Simulation summary

Calculations on BaNiPdGa in R3m with r²SCAN yield a main component V$_{zz}$ of the EFG tensor at Ba of -18.2 ×10²¹ V/m², a barium electric field gradient (EFG) asymmetry parameter of 0.00, a magnitude of C$_Q$(Ba) of 104 MHz, a highest Ba NQR frequency of 52.0 MHz, a main component V$_{zz}$ of the EFG tensor at Ni of 3.66 ×10²¹ V/m² and a nickel electric field gradient (EFG) asymmetry parameter of 0.00.

With r²SCAN, we obtain for AcAgHg in P-6m2 a main component V$_{zz}$ of the EFG tensor at Ac of 13.4 ×10²¹ V/m², an actinium electric field gradient (EFG) asymmetry parameter of 0.00, a main component V$_{zz}$ of the EFG tensor at Ag of 15.5 ×10²¹ V/m² and a silver electric field gradient (EFG) asymmetry parameter of 0.00.

With r²SCAN, we obtain for Ba$_2$MgPt$_4$In$_3$ in P-4m2 a main component V$_{zz}$ of the EFG tensor at Ba of 1.64 ×10²¹ V/m², a barium electric field gradient (EFG) asymmetry parameter of 0.58, a magnitude of C$_Q$(Ba) of 9.33 MHz, a highest Ba NQR frequency of 4.92 MHz, a main component V$_{zz}$ of the EFG tensor at Mg of 1.18 ×10²¹ V/m² and a magnesium electric field gradient (EFG) asymmetry parameter of 0.00.

With r²SCAN, we obtain for FeRu$_3$Ir$_4$ in C2/m a main component V$_{zz}$ of the EFG tensor at Fe of -0.85 ×10²¹ V/m².

Calculations on Co$_2$NiPd in P4/nmm with r²SCAN yield a main component V$_{zz}$ of the EFG tensor at Ni of -2.18 ×10²¹ V/m², a nickel electric field gradient (EFG) asymmetry parameter of 0.00, a magnitude of C$_Q$(Ni) of 8.55 MHz, a highest Ni NQR frequency of 4.28 MHz, a main component V$_{zz}$ of the EFG tensor at Pd of 2.27 ×10²¹ V/m² and a palladium electric field gradient (EFG) asymmetry parameter of 0.00.

Calculations on YNb(PO4)2(SO4) in Cc with r²SCAN yield a main component V$_{zz}$ of the EFG tensor at Y of 10.2 ×10²¹ V/m², an yttrium electric field gradient (EFG) asymmetry parameter of 0.34, a main component V$_{zz}$ of the EFG tensor at Nb of -8.95 ×10²¹ V/m², a niobium electric field gradient (EFG) asymmetry parameter of 0.49, a magnitude of C$_Q$(Nb) of 69.3 MHz and a highest Nb NQR frequency of 11.3 MHz.

With r²SCAN, we obtain for La$_2$AgIn$_7$ in P4mm a main component V$_{zz}$ of the EFG tensor at Ag of -0.52 ×10²¹ V/m² and a silver electric field gradient (EFG) asymmetry parameter of 0.00.

With r²SCAN+rVV10, we obtain for CrV$_2$Te$_6$ in C2/m a main component V$_{zz}$ of the EFG tensor at V of 2.99 ×10²¹ V/m², a vanadium electric field gradient (EFG) asymmetry parameter of 0.97, a magnitude of C$_Q$(V) of 3.76 MHz, a highest V NQR frequency of 0.723 MHz, a main component V$_{zz}$ of the EFG tensor at Cr of -1.12 ×10²¹ V/m² and a chromium electric field gradient (EFG) asymmetry parameter of 0.68.

Calculations on YAg$_5$Se$_4$ in Immm with r²SCAN yield a main component V$_{zz}$ of the EFG tensor at Y of 1.63 ×10²¹ V/m² and an yttrium electric field gradient (EFG) asymmetry parameter of 0.24.

With r²SCAN, we obtain for Pd$_6$SnBi$_2$ in I4mm a main component V$_{zz}$ of the EFG tensor at Sn of -1.76 ×10²¹ V/m² and a tin electric field gradient (EFG) asymmetry parameter of 0.00.

With r²SCAN+rVV10, we obtain for RbNa$_2$BS$_3$ in Pmmn a main component V$_{zz}$ of the EFG tensor at Rb of -5.39 ×10²¹ V/m², a rubidium electric field gradient (EFG) asymmetry parameter of 0.02, a magnitude of C$_Q$(Rb) of 17.4 MHz, a highest Rb NQR frequency of 8.69 MHz, a main component V$_{zz}$ of the EFG tensor at Na of 0.75 ×10²¹ V/m² and a sodium electric field gradient (EFG) asymmetry parameter of 0.03.

With r²SCAN, we obtain for CaYAg10 in Pmmm a main component V$_{zz}$ of the EFG tensor at Ca of 2.24 ×10²¹ V/m², a calcium electric field gradient (EFG) asymmetry parameter of 0.09, a magnitude of C$_Q$(Ca) of 2.21 MHz, a highest Ca NQR frequency of 0.474 MHz, a main component V$_{zz}$ of the EFG tensor at Y of 6.13 ×10²¹ V/m² and an yttrium electric field gradient (EFG) asymmetry parameter of 0.19.

Calculations on PtAu$_2$Ga$_2$Sn$_2$ in C2/m with r²SCAN yield a main component V$_{zz}$ of the EFG tensor at Ga of 7.13 ×10²¹ V/m², a gallium electric field gradient (EFG) asymmetry parameter of 0.57, a magnitude of C$_Q$(Ga) of 29.5 MHz, a highest Ga NQR frequency of 15.5 MHz, a main component V$_{zz}$ of the EFG tensor at Sn of 19.7 ×10²¹ V/m² and a tin electric field gradient (EFG) asymmetry parameter of 0.24.

With r²SCAN+rVV10, we obtain for Na(H2S)(SeH) in C2/m a main component V$_{zz}$ of the EFG tensor at Na of -0.096 ×10²¹ V/m², a sodium electric field gradient (EFG) asymmetry parameter of 0.44, a magnitude of C$_Q$(Na) of 0.241 MHz, a highest Na NQR frequency of 0.124 MHz, a main component V$_{zz}$ of the EFG tensor at Se of 41.3 ×10²¹ V/m² and a selenium electric field gradient (EFG) asymmetry parameter of 0.08.

With r²SCAN, we obtain for Cs$_2$YHg$_3$F$_{12}$ in R-3m a main component V$_{zz}$ of the EFG tensor at Cs of -0.14 ×10²¹ V/m², a cesium electric field gradient (EFG) asymmetry parameter of 0.00, a magnitude of C$_Q$(Cs) of 0.012 MHz, a highest Cs NQR frequency of 0.002 MHz, a main component V$_{zz}$ of the EFG tensor at Y of 3.83 ×10²¹ V/m² and an yttrium electric field gradient (EFG) asymmetry parameter of 0.00.

With r²SCAN, we obtain for Y2RhIn in P4/mmm a main component V$_{zz}$ of the EFG tensor at Y of 0.48 ×10²¹ V/m², an yttrium electric field gradient (EFG) asymmetry parameter of 0.00, a main component V$_{zz}$ of the EFG tensor at Rh of 1.76 ×10²¹ V/m², a rhodium electric field gradient (EFG) asymmetry parameter of 0.00, a main component V$_{zz}$ of the EFG tensor at In of -8.11 ×10²¹ V/m² and an indium electric field gradient (EFG) asymmetry parameter of 0.00.

Calculations on Fe$_2$Ni$_5$Si in Pbam with r²SCAN yield a main component V$_{zz}$ of the EFG tensor at Fe of -2.36 ×10²¹ V/m², an iron electric field gradient (EFG) asymmetry parameter of 0.17, a main component V$_{zz}$ of the EFG tensor at Si of 0.64 ×10²¹ V/m² and a silicon electric field gradient (EFG) asymmetry parameter of 0.51.

Calculations on Ti2Ta3Si4 in P21/c with r²SCAN yield a main component V$_{zz}$ of the EFG tensor at Ti of 1.81 ×10²¹ V/m², a titanium electric field gradient (EFG) asymmetry parameter of 0.26, a magnitude of C$_Q$(Ti) of 10.8 MHz and a highest Ti NQR frequency of 2.31 MHz.

With r²SCAN+U, we obtain for TlMgCrF$_6$ in Ima2 a main component V$_{zz}$ of the EFG tensor at Tl of 5.40 ×10²¹ V/m², a thallium electric field gradient (EFG) asymmetry parameter of 0.12, a main component V$_{zz}$ of the EFG tensor at Mg of -0.72 ×10²¹ V/m², a magnesium electric field gradient (EFG) asymmetry parameter of 0.07, a magnitude of C$_Q$(Mg) of 3.45 MHz and a highest Mg NQR frequency of 1.03 MHz.

Calculations on AuSnF in C2 with r²SCAN yield a main component V$_{zz}$ of the EFG tensor at F of 7.42 ×10²¹ V/m² and a fluorine electric field gradient (EFG) asymmetry parameter of 0.79.

With r²SCAN+U, we obtain for Ni$_3$MnCr$_2$(PO$_4$)$_6$ in R3 a main component V$_{zz}$ of the EFG tensor at Mn of 1.25 ×10²¹ V/m², a manganese electric field gradient (EFG) asymmetry parameter of 0.00, a magnitude of C$_Q$(Mn) of 9.96 MHz and a highest Mn NQR frequency of 2.99 MHz.

Calculations on Cs2U3MoO12 in R-3m with r²SCAN+U yield a main component V$_{zz}$ of the EFG tensor at Cs of 0.45 ×10²¹ V/m², a cesium electric field gradient (EFG) asymmetry parameter of 0.00, a magnitude of C$_Q$(Cs) of 0.038 MHz, a highest Cs NQR frequency of 0.008 MHz, a main component V$_{zz}$ of the EFG tensor at Mo of 15.6 ×10²¹ V/m² and a molybdenum electric field gradient (EFG) asymmetry parameter of 0.00.

With r²SCAN, we obtain for RhAgSn$_4$ in I4/mcm a main component V$_{zz}$ of the EFG tensor at Rh of -2.66 ×10²¹ V/m², a rhodium electric field gradient (EFG) asymmetry parameter of 0.00, a main component V$_{zz}$ of the EFG tensor at Ag of -7.67 ×10²¹ V/m², a silver electric field gradient (EFG) asymmetry parameter of 0.00, a main component V$_{zz}$ of the EFG tensor at Sn of 6.92 ×10²¹ V/m² and a tin electric field gradient (EFG) asymmetry parameter of 0.61.

With r²SCAN, we obtain for Rh2ZnGa2 in P4/mbm a main component V$_{zz}$ of the EFG tensor at Ga of -5.77 ×10²¹ V/m², a gallium electric field gradient (EFG) asymmetry parameter of 0.46, a magnitude of C$_Q$(Ga) of 23.8 MHz and a highest Ga NQR frequency of 12.3 MHz.

Calculations on CoP$_3$O$_9$ in P-1 with r²SCAN+U yield a main component V$_{zz}$ of the EFG tensor at Co of 13.0 ×10²¹ V/m², a cobalt electric field gradient (EFG) asymmetry parameter of 0.04, a magnitude of C$_Q$(Co) of 132 MHz and a highest Co NQR frequency of 28.2 MHz.

With r²SCAN, we obtain for Ca$_3$Ni$_2$Ge$_7$ in Cmmm a main component V$_{zz}$ of the EFG tensor at Ni of -1.60 ×10²¹ V/m², a nickel electric field gradient (EFG) asymmetry parameter of 0.65, a magnitude of C$_Q$(Ni) of 6.27 MHz and a highest Ni NQR frequency of 3.35 MHz.

Calculations on SrAgAu4 in F-43m with r²SCAN yield a main component V$_{zz}$ of the EFG tensor at Sr of 0.00 ×10²¹ V/m² and a main component V$_{zz}$ of the EFG tensor at Ag of 0.00 ×10²¹ V/m².

With r²SCAN, we obtain for YIr$_3$Zn$_2$ in P6/mmm a main component V$_{zz}$ of the EFG tensor at Y of 0.48 ×10²¹ V/m², an yttrium electric field gradient (EFG) asymmetry parameter of 0.00, a main component V$_{zz}$ of the EFG tensor at Zn of -8.61 ×10²¹ V/m², a zinc electric field gradient (EFG) asymmetry parameter of 0.00, a magnitude of C$_Q$(Zn) of 25.4 MHz and a highest Zn NQR frequency of 7.62 MHz.

Calculations on Sr$_2$(SeO$_4$)F$_2$ in C2/c with r²SCAN yield a main component V$_{zz}$ of the EFG tensor at Sr of 1.81 ×10²¹ V/m², a strontium electric field gradient (EFG) asymmetry parameter of 0.90, a magnitude of C$_Q$(Sr) of 13.4 MHz, a highest Sr NQR frequency of 2.07 MHz, a main component V$_{zz}$ of the EFG tensor at Se of 1.66 ×10²¹ V/m² and a selenium electric field gradient (EFG) asymmetry parameter of 0.51.

With r²SCAN, we obtain for Pt9In2Sb in P4/mmm a main component V$_{zz}$ of the EFG tensor at In of 0.07 ×10²¹ V/m², an indium electric field gradient (EFG) asymmetry parameter of 0.00, a magnitude of C$_Q$(In) of 1.21 MHz, a highest In NQR frequency of 0.202 MHz, a main component V$_{zz}$ of the EFG tensor at Sb of 0.57 ×10²¹ V/m² and an antimony electric field gradient (EFG) asymmetry parameter of 0.00.

With r²SCAN, we obtain for Tl$_3$MnSb$_2$S$_6$ in P-1 a main component V$_{zz}$ of the EFG tensor at Mn of 1.23 ×10²¹ V/m², a manganese electric field gradient (EFG) asymmetry parameter of 0.75, a magnitude of C$_Q$(Mn) of 9.78 MHz, a highest Mn NQR frequency of 2.69 MHz, a main component V$_{zz}$ of the EFG tensor at Sb of -13.7 ×10²¹ V/m² and an antimony electric field gradient (EFG) asymmetry parameter of 0.08.

Calculations on CaPdAuSi2 in I-4m2 with r²SCAN yield a main component V$_{zz}$ of the EFG tensor at Ca of -0.10 ×10²¹ V/m², a calcium electric field gradient (EFG) asymmetry parameter of 0.00, a magnitude of C$_Q$(Ca) of 0.103 MHz, a highest Ca NQR frequency of 0.022 MHz, a main component V$_{zz}$ of the EFG tensor at Pd of 1.17 ×10²¹ V/m² and a palladium electric field gradient (EFG) asymmetry parameter of 0.00.